When Pt₂Zr₂Ge [P4/mbm] is calculated with DFT-r2SCAN, the lightness in the CIE L*a*b* color space is 81, the redness (a*) is 0.00, the CIELAB b* (+ yellow, − blue) is 3 and the chroma (C*ab) is 3. We ran DFT-r2SCAN on HgMgAcH [P4/nmm] and found that its lightness in the CIE L*a*b* color space is 76, its redness (a*) is 2, its CIELAB b* (+ yellow, − blue) is -9 and its chroma (C*ab) is 9. When Pd₄Mg₄Ba₃ [Immm] is calculated with DFT-r2SCAN, the lightness in the CIE L*a*b* color space is 77, the redness (a*) is 1, the CIELAB b* (+ yellow, − blue) is 6 and the chroma (C*ab) is 7. We ran DFT-r2SCAN on YPd2In2 [P21/m] and found that its lightness in the CIE L*a*b* color space is 76, its redness (a*) is 2, its CIELAB b* (+ yellow, − blue) is 2 and its chroma (C*ab) is 3. When ordered ZrSb₀.₂₅As₀.₂₅P₀.₅ [P6̄m2] is calculated with DFT-r2SCAN, the lightness in the CIE L*a*b* color space is 74, the redness (a*) is -1, the CIELAB b* (+ yellow, − blue) is 2 and the chroma (C*ab) is 2. When ZrPdZnIn [F-43m] is calculated with DFT-r2SCAN, the lightness in the CIE L*a*b* color space is 73, the redness (a*) is 1, the CIELAB b* (+ yellow, − blue) is 2 and the chroma (C*ab) is 2. We ran DFT-r2SCAN on Au₂PdSb₄ [C2/m] and found that its lightness in the CIE L*a*b* color space is 87, its redness (a*) is 0.00, its CIELAB b* (+ yellow, − blue) is 2 and its chroma (C*ab) is 2. We ran DFT-r2SCAN on AlZnAg₂Ba [Imm2] and found that its lightness in the CIE L*a*b* color space is 85, its redness (a*) is 2, its CIELAB b* (+ yellow, − blue) is 2 and its chroma (C*ab) is 3. We ran DFT-r2SCAN on La2MgPt3Zn4 [P-4m2] and found that its lightness in the CIE L*a*b* color space is 79, its redness (a*) is 2, its CIELAB b* (+ yellow, − blue) is 12 and its chroma (C*ab) is 12. We ran r2SCAN+rVV10 on ordered AgTe₀.₅Se₀.₂₅S₁.₂₅ [Amm2] and found that its lightness in the CIE L*a*b* color space is 64, its redness (a*) is 0.00, its CIELAB b* (+ yellow, − blue) is -4 and its chroma (C*ab) is 4. When RhBiBa₂O₆ [Fm3̄m] is calculated with DFT-r2SCAN, the lightness in the CIE L*a*b* color space is 68, the redness (a*) is -2, the CIELAB b* (+ yellow, − blue) is 0.00 and the chroma (C*ab) is 2. When Cu7Si [Fm-3m] is calculated with DFT-r2SCAN, the lightness in the CIE L*a*b* color space is 84, the redness (a*) is 2, the CIELAB b* (+ yellow, − blue) is 3 and the chroma (C*ab) is 3.